compound; space group; functional; remark; result
orthorhombic iridium sesquisulfide; Pbcn; r2SCAN + spin-orbit coupling; The undoped crystal's own electrons and holes change the coefficient by 10 μV/K or more up to 10¹⁸ per cm³ at 900 K, and the second set's often at heavier doping and lower temperature too. Those values hang on the gap, and on giving electrons and holes the same relaxation time. r2SCAN usually makes a gap too narrow; "undoped electrical conductivity over relaxation time along the a axis at 600 K 0.00027 ×10¹⁸ per Ω m s; undoped electrical conductivity over relaxation time along the a axis at 900 K 0.013 ×10¹⁸ per Ω m s; intrinsic b-axis conductivity per unit relaxation time (σb/τ) at T = 600 K 0.00033 ×10¹⁸ per Ω m s; intrinsic b-axis conductivity per unit relaxation time (σb/τ) at T = 900 K 0.018 ×10¹⁸ per Ω m s; intrinsic c-axis conductivity per unit relaxation time (σc/τ) at T = 600 K 0.00070 ×10¹⁸ per Ω m s; intrinsic c-axis conductivity per unit relaxation time (σc/τ) at T = 900 K 0.037 ×10¹⁸ per Ω m s"
monoclinic CuNiS4; C2/c; r2SCAN+rVV10; -; "resistivity–mean free path product along the worst axis 116 ×10⁻¹⁶ Ω m²; current spin polarisation P -17 %"
cubic AgMg3S4; Pm-3m; r2SCAN; -; "Drude plasma frequency 3.50 eV; rms Fermi velocity ⟨v_F²⟩^(1/2) 7.66 ×10⁵ m/s; ρ0λ product 31.1 ×10⁻¹⁶ Ω m²"
P4/mcc NbTe4(110) on I-42d CuAlTe2(103); -; r2SCAN+rVV10; this method failed a lab check: work of separation; work of separation W_sep 0.41 J/m^2
monoclinic Li2Ni5O10; C2/m; r2SCAN+U; -; "hole effective mass at 15° from the a axis 1.3 m_e; effective hole mass along a direction tilted 15° from the normal to the a–b plane 6.3 m_e"
orthorhombic AuSnSrZn2; Imm2; r2SCAN; -; "shortest Au–Zn distance 2.56 Å; shortest Zn–Sn distance 2.69 Å; dNN(Zn–Zn) 2.70 Å; shortest Sr–Au distance 3.34 Å"
triclinic C13H6F5NO2; P-1; r2SCAN+rVV10; -; "shortest H–N distance 1.01 Å; shortest H–O distance 1.01 Å; shortest C–H distance 1.07 Å; shortest C–O distance 1.25 Å; shortest C–F distance 1.32 Å; dNN(C–C) 1.38 Å"
TiVPtSe6; Cm; rVV10; -; formation enthalpy -0.65 eV/atom